GGA-PBE predicts that KBiO3 (space group R-3) has a density of 5.49 g/cm3 and an energy of cohesion of 3.72 eV atom⁻¹. r²SCAN+rVV10 predicts that triclinic B4O5F2 (space group P1, No. 1) has a density of 2.14 g/cm3, a formation energy ΔE_cp relative to the most competing phases of 25 meV/atom and an energy of cohesion of 6.41 eV atom⁻¹.